Calculated properties

HgAg2GeTe2S2 (space group Fmm2, orthorhombic), conduction-band electrons
functional: HSE06 + SOC
S at carrier concentration 1e+18 cm⁻³ and T = 300 K: -231 μV K⁻¹
S at carrier concentration 1e+19 cm⁻³ and T = 300 K: -79 μV K⁻¹
S at carrier concentration 1e+20 cm⁻³ and T = 300 K: -43 μV K⁻¹